Computed values

Co₃SnB (#221)
functional: r²SCAN
⟨V_Bader⟩(Co): 11.2 Å^3
⟨V_Bader⟩(Sn): 16.4 Å^3
⟨V_Bader⟩(B): 7.3 Å^3

Ca₂NI (#194)
functional: r²SCAN
⟨V_Bader⟩(Ca): 13.8 Å^3
⟨V_Bader⟩(N): 23.1 Å^3
⟨V_Bader⟩(I): 40.3 Å^3

Ni(NO₃)₂·2H₂O (#14)
functional: r2SCAN+U+rVV10
⟨V_Bader⟩(Ni): 8.8 Å^3
⟨V_Bader⟩(N): 5.5 Å^3
⟨V_Bader⟩(H): 1.9 Å^3
⟨V_Bader⟩(O): 13.5 Å^3

Ca3Mg4Ga4 (Immm)
functional: r²SCAN
⟨V_Bader⟩(Ca): 15.8 Å^3
⟨V_Bader⟩(Mg): 9.0 Å^3
⟨V_Bader⟩(Ga): 43.8 Å^3

LaMn6As4 (P-6m2)
functional: r²SCAN
⟨V_Bader⟩(La): 20.9 Å^3
⟨V_Bader⟩(Mn): 13.2 Å^3
⟨V_Bader⟩(As): 23.1 Å^3

KLiP₂O₆ (#14)
functional: r²SCAN
⟨V_Bader⟩(K): 20.9 Å^3
⟨V_Bader⟩(Li): 3.1 Å^3
⟨V_Bader⟩(P): 2.9 Å^3
⟨V_Bader⟩(O): 18.0 Å^3

Sr₂ZnNbO₆ (#12)
functional: r²SCAN
⟨V_Bader⟩(Sr): 15.9 Å^3
⟨V_Bader⟩(Zn): 7.8 Å^3
⟨V_Bader⟩(Nb): 8.7 Å^3
⟨V_Bader⟩(O): 12.9 Å^3

MgAu₁₁ (#65)
functional: r²SCAN
⟨V_Bader⟩(Mg): 5.5 Å^3
⟨V_Bader⟩(Au): 18.5 Å^3

SrY₄Te₆ (#63)
functional: r2SCAN+rVV10
⟨V_Bader⟩(Sr): 20.5 Å^3
⟨V_Bader⟩(Y): 16.9 Å^3
⟨V_Bader⟩(Te): 43.9 Å^3

MoI₃ (#193)
functional: r2SCAN+U+rVV10
⟨V_Bader⟩(Mo): 16.6 Å^3
⟨V_Bader⟩(I): 44.4 Å^3

Tb₂Au₂In (#127)
functional: r²SCAN
⟨V_Bader⟩(Tb): 17.2 Å^3
⟨V_Bader⟩(Au): 27.4 Å^3
⟨V_Bader⟩(In): 27.9 Å^3

C16H14N2O2 (P-1)
functional: r2SCAN+rVV10
⟨V_Bader⟩(C): 9.9 Å^3
⟨V_Bader⟩(H): 5.7 Å^3
⟨V_Bader⟩(O): 16.8 Å^3
⟨V_Bader⟩(N): 14.0 Å^3

Y3ZnAl3Si2 (P-62m)
functional: r²SCAN
⟨V_Bader⟩(Y): 15.8 Å^3
⟨V_Bader⟩(Zn): 21.9 Å^3
⟨V_Bader⟩(Al): 15.7 Å^3
⟨V_Bader⟩(Si): 29.7 Å^3

ZrNiP (#187)
functional: r²SCAN
⟨V_Bader⟩(Zr): 13.3 Å^3
⟨V_Bader⟩(Ni): 13.5 Å^3
⟨V_Bader⟩(P): 17.4 Å^3

KHgIBr₂ (#11)
functional: r2SCAN+rVV10
⟨V_Bader⟩(K): 22.8 Å^3
⟨V_Bader⟩(Hg): 25.3 Å^3
⟨V_Bader⟩(I): 51.5 Å^3
⟨V_Bader⟩(Br): 38.9 Å^3

Ba3Ga2Bi4 (C2/c)
functional: r2SCAN+rVV10
⟨V_Bader⟩(Ba): 31.5 Å^3
⟨V_Bader⟩(Ga): 22.9 Å^3
⟨V_Bader⟩(Bi): 49.8 Å^3

Li2UCl6 (P-31c)
functional: r2SCAN+rVV10
⟨V_Bader⟩(Li): 3.7 Å^3
⟨V_Bader⟩(U): 18.8 Å^3
⟨V_Bader⟩(Cl): 31.5 Å^3

LiAc₃Mn₂O₉ (#164)
functional: r2SCAN+U
⟨V_Bader⟩(Li): 2.7 Å^3
⟨V_Bader⟩(Mn): 6.4 Å^3
⟨V_Bader⟩(Ac): 19.4 Å^3
⟨V_Bader⟩(O): 11.7 Å^3

HfCo4P2 (P42/mnm)
functional: r²SCAN
⟨V_Bader⟩(Hf): 12.5 Å^3
⟨V_Bader⟩(Co): 10.4 Å^3
⟨V_Bader⟩(P): 14.3 Å^3

Sc₂Pd₉Pt (#123)
functional: r²SCAN
⟨V_Bader⟩(Sc): 9.8 Å^3
⟨V_Bader⟩(Pd): 16.5 Å^3
⟨V_Bader⟩(Pt): 17.4 Å^3

RbLi₆NbO₆ (#166)
functional: r²SCAN
⟨V_Bader⟩(Rb): 21.3 Å^3
⟨V_Bader⟩(Li): 2.9 Å^3
⟨V_Bader⟩(Nb): 9.0 Å^3
⟨V_Bader⟩(O): 15.7 Å^3

Ca₃Pd₇Si₄ (#12)
functional: r²SCAN
⟨V_Bader⟩(Ca): 12.4 Å^3
⟨V_Bader⟩(Pd): 20.1 Å^3
⟨V_Bader⟩(Si): 15.5 Å^3

ordered SrTe₀.₅S₀.₅ (#194)
functional: r2SCAN+rVV10
⟨V_Bader⟩(Sr): 19.9 Å^3
⟨V_Bader⟩(Te): 50.1 Å^3
⟨V_Bader⟩(S): 38.2 Å^3

GaRhF₆ (#12)
functional: r2SCAN+rVV10
⟨V_Bader⟩(Ga): 6.5 Å^3
⟨V_Bader⟩(Rh): 12.0 Å^3
⟨V_Bader⟩(F): 12.7 Å^3

Tm₃Ir₃Ga₈ (#71)
functional: r²SCAN
⟨V_Bader⟩(Tm): 15.4 Å^3
⟨V_Bader⟩(Ir): 21.3 Å^3
⟨V_Bader⟩(Ga): 16.9 Å^3

Tl₂AgPSe₄ (#82)
functional: r2SCAN+rVV10
⟨V_Bader⟩(Tl): 31.5 Å^3
⟨V_Bader⟩(Ag): 22.7 Å^3
⟨V_Bader⟩(P): 15.3 Å^3
⟨V_Bader⟩(Se): 30.4 Å^3

Ca₂Cu₁₅Zn₂ (#166)
functional: r²SCAN
⟨V_Bader⟩(Ca): 13.0 Å^3
⟨V_Bader⟩(Cu): 13.9 Å^3
⟨V_Bader⟩(Zn): 13.4 Å^3

SrMnGe (#129)
functional: r²SCAN
⟨V_Bader⟩(Sr): 21.3 Å^3
⟨V_Bader⟩(Mn): 15.9 Å^3
⟨V_Bader⟩(Ge): 35.1 Å^3

K₃Na₃PbI₈ (#166)
functional: r2SCAN+rVV10
⟨V_Bader⟩(K): 22.4 Å^3
⟨V_Bader⟩(Na): 10.4 Å^3
⟨V_Bader⟩(Pb): 27.1 Å^3
⟨V_Bader⟩(I): 57.3 Å^3

PuCoGa (#189)
functional: r²SCAN
⟨V_Bader⟩(Pu): 20.2 Å^3
⟨V_Bader⟩(Co): 15.5 Å^3
⟨V_Bader⟩(Ga): 16.2 Å^3

BaIrSi2 (R-3m)
functional: r²SCAN
⟨V_Bader⟩(Ba): 27.1 Å^3
⟨V_Bader⟩(Ir): 26.8 Å^3
⟨V_Bader⟩(Si): 16.6 Å^3

SrS₂O₆ (#146)
functional: r2SCAN+rVV10
⟨V_Bader⟩(Sr): 18.6 Å^3
⟨V_Bader⟩(S): 5.6 Å^3
⟨V_Bader⟩(O): 18.8 Å^3